First-principles data

According to DFT-LDA, an ultrathin sheet of GaSBr (Pmn2₁, #31) (2-layer) has a cleavage energy of 0.27 J/m².

According to HSE06+D3, an ultrathin sheet of hafnium zirconium titanium selenide (Hf₂ZrTiSe₈) (P2/m, #10) (1 monolayer) has a cleavage energy of 0.25 J/m².

According to MACE-MPA-0+D3(BJ) (machine-learned potential), an ultrathin sheet of lanthanum iodide (Cmcm, #63) (2-layer) has a cleavage energy of 0.26 J/m².

At the r2SCAN+D3(BJ) level, an ultrathin sheet of VSnSSe₃ (Pm, #6) (1 monolayer) shows a cleavage energy of 0.35 J/m².

According to HSE06+D3, an ultrathin sheet of Mo₂SSeTe₂ (C2/m, #12) (1 monolayer) has a cleavage energy of 0.35 J/m².

At the r2SCAN+D3(BJ) level, an ultrathin sheet of zirconium tetrafluoride (Ccce, #68) (2-layer) shows a cleavage energy of 0.25 J/m².

At the r2SCAN+D3(BJ) level, an ultrathin sheet of platinum tin niobium sulfide (PtSn₂Nb₂S₁₀) (Cm, #8) (2-layer) shows a cleavage energy of 0.35 J/m².

At the rVV10 level, an ultrathin sheet of Ti₂PS₂ (R3̄m, #166) (1 monolayer) shows a cleavage energy of 0.47 J/m².

According to rVV10, an ultrathin sheet of ScSiSe₃ (R3̄, #148) (2-layer) has a cleavage energy of 0.36 J/m².

According to r2SCAN+D3(BJ), an ultrathin sheet of InGeS₃ (P3̄1m, #162) (2-layer) has a cleavage energy of 0.28 J/m².

At the r2SCAN+D3(BJ) level, an ultrathin sheet of zirconium titanium sulfide (ZrTiS₄) (P2/m, #10) (2-layer) shows a cleavage energy of 0.39 J/m².

At the r2SCAN+D3(BJ) level, an ultrathin sheet of silver copper sulfide (AgCuS₆) (C2/m, #12) (1 monolayer) (remark: doubtful: the cell's symmetry or starting geometry may have kept it from a lower structure) shows a cleavage energy of 0.37 J/m².